DFT results

## Cd4GeSiO8 [P2/m]
r2SCAN results
average electron effective mass: 0.20 mₑ

## monoclinic Na2S2O5 [P21/c, No. 14]
r2SCAN results
average electron effective mass: 2.60 mₑ